compound  symmetry  case  functional  remark  result
tetragonal Y5CoZn4  P4/mmm  -  r²SCAN  -  mean Bader atomic volume of yttrium 17.3 Å³; mean Bader atomic volume of cobalt 25.4 Å³; mean Bader atomic volume of zinc 27.2 Å³
monoclinic SbBO3  Cc  -  r2SCAN+rVV10  without LO-TO splitting  highest Γ-point phonon frequency 1250 cm^-1
rhombohedral C18H48Ge5  R3  -  r2SCAN+rVV10  -  mh* (ab plane) 14 m0; c-axis hole mass mh,c 11 m0
tetragonal Ti3Pd5  P4/mmm  Hf-for-Ti substitution (next to 9 Pd and 5 Ti), sublattice concentration 1/12  optB88-vdW  -  density of states N(E) averaged over approximately EF ± 0.4 eV 0.748 states/eV per atom
LuPd3  Pm-3m  -  r2SCAN+rVV10  -  cohesive energy 5.41 eV atom⁻¹
monoclinic Ca2RhSnO6  P21/c  -  r²SCAN  -  mh at 2° to [001] 2.6 m0; mh* (∥ b) 2.7 m0; effective mass of holes at 2° to the bc-plane normal 18 m0
Y4RhIn3  P4/mmm  -  r²SCAN  -  average volume per atom 24.9 Å³ per atom
triclinic C11H20N2O4  P-1  -  r2SCAN+rVV10  -  bulk modulus B 15 GPa
tetragonal BaRhIrSn2  I-4m2  (100) facet, 8.9 Å slab  r²SCAN  -  surface energy γ 0.98 J/m^2
orthorhombic MgAlF5  Immm  (010) facet, F termination above MgAlF3, from the bulk band edges  r²SCAN  -  surface ionization potential (IP) 9.91 eV
orthorhombic K4CdBi2  C2221  -  r2SCAN+rVV10  -  mean atoms-in-molecules (AIM) charge on K 0.74 e; mean atoms-in-molecules (AIM) charge on Cd -0.24 e; mean atoms-in-molecules (AIM) charge on Bi -1.36 e
tetragonal MgHfZn  P4/nmm  -  r2SCAN+SOC  doubtful: it includes the strain energy of another functional's geometry  formation energy from the elements -0.12 eV atom⁻¹
tetragonal ZrPt2Si2  P4/nmm  -  r²SCAN  -  elastic shear modulus 67.4 GPa; tensile modulus 181 GPa; Poisson's ratio ν 0.34; crystal density 11.1 g cm⁻³; bulk modulus −V(∂P/∂V) 189 GPa; universal elastic anisotropy (AU) 0.37
HfZrMoPd  P4mm  -  r²SCAN  -  D(EF) with spin-orbit interaction 0.63 per eV per atom
ZrTi6C2N5  Cm  -2% uniaxial strain along [010]  r²SCAN  -  computed E_gap 0.00 eV
hexagonal Sc2Co3Sn  P63/mmc  -  r²SCAN  -  slope of ln(magnetic moment) vs. ln(volume) 1.04; bulk modulus −V(∂P/∂V) 118 GPa